DFT results

At the DD-r2SCANH with spin-orbit coupling level, Cu2ZnSiTe2Se2 (P1) shows a computed band gap of 1.56 eV.